Computed values

| formula | symmetry | case | functional | remark | result |
|---|---|---|---|---|---|
| C2H7NO3S | P2_1/c | - | r2SCAN+rVV10 | - | avg. Bader charge (C) 0.07 e; avg. Bader charge (H) 0.27 e; avg. Bader charge (O) -1.42 e; avg. Bader charge (N) -1.14 e; avg. Bader charge (S) 3.37 e |
| AuAgO2 | P2_1/c | valence-band holes | HSE06+SOC | - | (PF/τ)_max (300 K) 14 ×10¹⁰ W/(m K² s); (PF/τ)_max (600 K) 40 ×10¹⁰ W/(m K² s); (PF/τ)_max (900 K) 60 ×10¹⁰ W/(m K² s) |
| YPTeSe3 | P-1 | - | r2SCAN+rVV10 | - | first-neighbor distance r(P–Se) 2.17 Å; first-neighbor distance r(P–Te) 2.47 Å; first-neighbor distance r(Y–Se) 2.87 Å |
| manganese telluride | P6_3/mmc | - | PBEsol+SOC | not the ground state | magnetic moment 1.8 μB/atom |
| CdMgS2 | Cm | n-type carriers | r2SCAN+SOC | - | thermoelectric power (TEP) at 600 K with doping of 1e+18 per cubic centimetre -402 uV/K; thermoelectric power (TEP) at 600 K with doping of 1e+19 per cubic centimetre -212 uV/K; thermoelectric power (TEP) at 600 K with doping of 1e+20 per cubic centimetre -71 uV/K |
| Mg2RhAu5 | Pbam | - | r2SCAN meta-GGA | - | Rh 4d projected DOS at the Fermi level (states/eV per Rh atom) 0.35; Au 5d projected DOS at the Fermi level (states/eV per Au atom) 0.057 |
| Fe2Rh5Ir | I4/mmm | - | r2SCAN meta-GGA | - | number of 3d electrons per iron atom in filled states 6.4; mean energy of the filled iron 3d states measured from the Fermi level -3.67 eV; number of 4d electrons per rhodium atom in filled states 8.3; mean energy of the filled rhodium 4d states measured from the Fermi level -2.93 eV; number of 5d electrons per iridium atom in filled states 7.9; mean energy of the filled iridium 5d states measured from the Fermi level -3.30 eV |
| Sc4AsTe3 | I4/mmm | - | r2SCAN meta-GGA | - | EFG tensor eigenvalue Vzz for As -8.97 ×10²¹ V/m²; arsenic electric field gradient (EFG) asymmetry parameter 0.00; magnitude of the As quadrupole coupling constant 67.4 MHz; highest zero-field quadrupole resonance frequency of the As nuclei 33.7 MHz |
| CaHN | Pnma | - | GGA-PBEsol | - | lowest optical-branch frequency at the BZ center (negative for an imaginary mode) 139.7 cm^-1; average high-frequency dielectric constant 4.886; n_avg (long-wavelength limit, mean over directions) 2.211 |
| Sc3CuN | Imma | - | r2SCAN meta-GGA | - | shear modulus G 67 GPa; Young's modulus E 169 GPa |
| GaMg2SbN4 | Pc | carriers: electrons | a model fitted to full electron-phonon transport (PBEsol, on bands fitted to HSE06's) | - | highest direction-averaged electron power factor (PF), modelled by a fit to full matrix elements 11 μW/(cm K²) |
| Al3Sc5Sr | P6_3/mcm | - | r2SCAN meta-GGA | - | magnitude of the Al quadrupole coupling constant 3.90 MHz; highest zero-field quadrupole resonance frequency of the Al nuclei 1.07 MHz |